orthorhombic C4 Hf1 Si3 (Amm2) was studied in r2SCAN, where its average volume per atom equals 11.7 Å³/atom.

Within r²SCAN+rVV10, triclinic C21 N1 (P1̄) is found to have an average volume per atom of 8.6 Å³/atom.

Within PBEsol, tetragonal Ge2 Hf1 Ni1 Pd2 (P4̄m2) is found to have an average volume per atom of 15.9 Å³/atom.

monoclinic N (C2/c) (at 6 gigapascals) was studied in HSE06+D3, where its average volume per atom equals 13.8 Å³/atom.

Within PBEsol, orthorhombic Ba1 Ge1 Pd1 Ru1 Si1 (C222) (1/1 SL) is found to have an average volume per atom of 20.4 Å³/atom.

Within r²SCAN+rVV10, monoclinic Ce1 Cs2 Pu2 Se6 (C2/m) is found to have an average volume per atom of 36.0 Å³/atom.

Within r²SCAN+rVV10, rhombohedral P1 Sc1 Se3 (R3̄) is found to have an average volume per atom of 23.8 Å³/atom.

Within MACE-MPA-0 (machine-learned potential), Al4PAsSb2 (I-42m) is found to have an average volume per atom of 25.5 Å³/atom.

Ir2ZnAl (P42/mmc) was studied in GAM, where its average volume per atom equals 13.7 Å³/atom.

Within r2SCAN, monoclinic B4 Ba2 Pd5 (C2/m) is found to have an average volume per atom of 16.4 Å³/atom.

orthorhombic As1 P1 Ru4 Si2 Sr2 (Amm2) (-2% axial strain in the [010] direction) was studied in mBEEF, where its average volume per atom equals 18.2 Å³/atom.

cubic Cr4 Hf1 Nb1 (F4̄3m) was studied in r2SCAN, where its average volume per atom equals 14.2 Å³/atom.